{"compound": "monoclinic Zr₃In₂S₆", "space_group": "C2/m, monoclinic", "method": "PET-OMAD-S (machine-learned potential)", "conventional cell volume (22 atoms) [Å³]": 497.6}
{"compound": "monoclinic ordered Ge₀.₁₂₅Si₀.₈₇₅", "space_group": "C2/m, monoclinic", "method": "GGA-PBEsol", "conventional cell volume (32 atoms) [Å³]": 654.1, "volume per atom [Å³]": 20.44}
{"compound": "tetragonal Ti₂Ir₃CuSi₄", "space_group": "P4̄m2, tetragonal", "method": "PET-OMat-S (machine-learned potential)", "conventional cell volume (10 atoms) [Å³]": 149.8}
{"compound": "BaMnGe2", "space_group": "I4/mmm", "method": "GGA-PBEsol", "conventional cell volume [Å³]": 368.5, "number of formula units Z": 4}
{"compound": "cubic Sr₂UCoO₆", "space_group": "Fm3̄m, cubic", "method": "HSE", "conventional cell volume (40 atoms) [Å³]": 549.3}
{"compound": "hexagonal LaIrZn", "space_group": "P6̄m2, hexagonal", "method": "HSE", "conventional cell volume (3 atoms) [Å³]": 65.97, "volume per atom [Å³]": 21.99}
{"compound": "orthorhombic LiInTa₂N₄", "space_group": "F222, orthorhombic", "method": "GGA-PBEsol", "conventional cell volume [Å³]": 336.2, "number of atoms in the cell": 32}
{"compound": "rock-salt zirconium(IV) carbide", "space_group": "Fm3̄m, cubic", "method": "r²SCAN", "conventional cell volume (Z = 4) [Å³]": 104.6}
{"compound": "L12 Ni₃Mn", "space_group": "Pm3̄m, cubic", "method": "GGA-PBEsol", "conventional cell volume [Å³]": 43.04, "number of formula units Z": 1}
{"compound": "trigonal Ti₂MoC₂Si", "space_group": "P3m1, trigonal", "method": "vdW-DF2", "conventional cell volume [Å³]": 152.7, "number of formula units Z": 2}
{"compound": "Fe5ZnO8", "space_group": "F-43m", "method": "GGA-PBEsol", "remark": "not the ground state", "conventional cell volume [Å³]": 525.9, "number of atoms in the cell": 56}
{"compound": "tetragonal TiNi₁₅Al₄", "space_group": "P4/mmm, tetragonal", "method": "LAK", "conventional cell volume [Å³]": 229.7, "number of formula units Z": 1, "volume per atom [Å³]": 11.49}